First-principles data

IrCuSr3O6 (space group C2/c), (0 1 0) surface, terminated by Sr2O2 over Sr | DFT (r2SCAN) | m_loc of the uppermost Cu sites: 0.63 μB | m_loc of the uppermost Ir sites: 0.43 μB
MnLaTeO6 (space group C2/c), (0 0 1) surface, terminated by a half layer of La over O | r2SCAN+U | m_loc of the uppermost Mn sites: 3.27 μB
Co2P3O10 (space group P-1), (0 1 -1) surface, terminated by O over Co2O3 | r2SCAN+U | m_loc of the uppermost Co sites: 2.71 μB
Mn8La21C12Sb7 (space group Fm-3m), (1 1 0) surface, terminated by 2 Sb over 2 La and 4 La | DFT (r2SCAN) | m_loc of the uppermost Mn sites: 3.08 μB